First-principles data

r2SCAN meta-GGA predicts that monoclinic Tl$_{3}$U$_{2}$VS$_{6}$ (C2/m) has an electron density of states mass of 2.3 m_e, an effective density of conduction states at 300 K of 8.5e+19 per cm³, a distance to the next conduction band of its spin of 0.00 eV, a distance to the conduction bottom of the other spin of 0.16 eV, a hole mass of 1.0 m_e and a hole density of states mass of 1.1 m_e. DFT (PBEsol) gives orthorhombic barium disilicide (+1.5% uniaxial strain along [001], other dimensions held) a lowest optical phonon at the zone centre (negative if imaginary) of 53.71 cm⁻¹.